Simulation summary

r²SCAN gives the (001) surface of Fe3Ir2Ga (Immm) (slab: large) a DFT-r2SCAN adsorption energy of atomic oxygen of 0.65 eV.